When Zn5In2O8 [I-4m2, No. 119] is calculated with HSE06 hybrid DFT, the unit cell volume (30 atoms) is 408.9 Å³.
When Li2PbSnS4 [I-42m, No. 121] is calculated with r2SCAN meta-GGA, the unit cell volume (16 atoms) is 357.1 Å³.
When YInRu2O7 [Imma, No. 74] is calculated with HISS (remark: not the ground state), the conventional cell volume (44 atoms) is 499.8 Å³ and the volume per atom is 11.36 Å³.
When Li2CrO3 [C2/c, No. 15] is calculated with r2SCAN+U, the volume of the unit cell (Z = 4) is 237.1 Å³ and the volume per atom is 9.880 Å³.
When ZrTi2N3 [C2/m] is calculated with MACE-MPA-0 (machine-learned potential), the volume of the conventional unit cell (24 atoms) is 253.9 Å³.
We ran r2SCAN meta-GGA on Mn2IrPtAl [Cmmm] and found that its volume of the unit cell (Z = 4) is 290.0 Å³.
When Ag2O [Fm-3m, No. 225] is calculated with MACE-MPA-0 (machine-learned potential), the volume of the unit cell is 191.0 Å³ and the number of formula units Z is 4.
We ran HSE06 hybrid DFT on BeCdGe2P4 [I-4, No. 82] and found that its unit cell volume is 317.8 Å³ and its number of atoms in the cell is 16.